Calculated properties

Li3PtIn3O8 (space group R-3m) by r²SCAN => cell volume V (hexagonal axes, 45 atoms) 513.0 Å³
Fe1 Se2 Tl1 (space group Fdd2) by r2SCAN+rVV10 => cell volume V 880.3 Å³, number of formula units Z 8
Ir2 La2 Sn1 (space group Immm) by r²SCAN => cell volume V 238.0 Å³, number of atoms in the cell 10, volume per atom 23.80 Å³
Al1 Ni1 Pt2 (space group P4/mmm) by EAM (force field) => cell volume V (Z = 1) 55.72 Å³
C2 Ga1 Nb1 (space group P6₃mc) by r²SCAN => cell volume V 108.3 Å³, number of atoms in the cell 8, volume per atom 13.54 Å³
Cu2SnS3 (space group Cc) by r²SCAN => cell volume V (Z = 4) 479.5 Å³
Nb2 Ta1 Ti1 (space group F4̄3m) by PET-OMat-S (machine-learned potential) => cell volume V (Z = 4) 287.8 Å³
BaMgZn2 (space group Pnma) by r²SCAN => cell volume V (Z = 4) 430.1 Å³, volume per atom 26.88 Å³
Ag2 Mg1 S4 Si1 (space group I4̄2m) by vdW-DF3-opt1 => cell volume V 341.8 Å³, number of formula units Z 2
In5AlAs4Sb2 (space group Pmm2) by r²SCAN => cell volume V 355.3 Å³, number of atoms in the cell 12
Al2 As3 Ga3 P2 (space group Imm2) by PET-OMat-S (machine-learned potential) => cell volume V (20 atoms) 449.9 Å³
Mo2 Nb1 Ti1 (space group Imm2) by PET-OMat-S (machine-learned potential) => cell volume V (Z = 2) 132.0 Å³, volume per atom 16.50 Å³
MgCd2S3 (space group P63mc) by SevenNet-l3i5 (machine-learned potential) => cell volume V (12 atoms) 302.2 Å³
C2 Hf1 Ta1 (space group P4/mmm) by LDA => cell volume V (4 atoms) 45.07 Å³
Al1 Ir1 Li1 Ti1 (space group F4̄3m) by r²SCAN => cell volume V 224.5 Å³, number of atoms in the cell 16
As3 Ga1 In3 Sb1 (space group P3m1) by SevenNet-0+D3(BJ) (machine-learned potential) => cell volume V 228.6 Å³, number of formula units Z 1, volume per atom 28.58 Å³